Simulation summary

compound & space group & theory & unit-cell volume (hexagonal axes, Z = 3) [Å³] \\
\hline
NbMnNiBe3 & R3m & DFT-r2SCAN & 193.0 \\